Calculated properties

| Compound | Space group | System | Theory | Remark | Result |
|---|---|---|---|---|---|
| cubic Hg2O7Ta2 | Fd-3m | (211) facet | HSE06, as a correction to r2SCAN+rVV10 | a learned potential puts a cut that couldn't be used 0.35 J/m² lower | surface HSE06 ionization potential 7.35 eV; surface electron affinity χ calculated with HSE06 5.22 eV |
| Rb2ZrCl4Br2 | I4/m | - | r2SCAN | - | minimum optical phonon frequency ω_min at the Γ point (imaginary modes negative) 33.08 cm⁻¹ |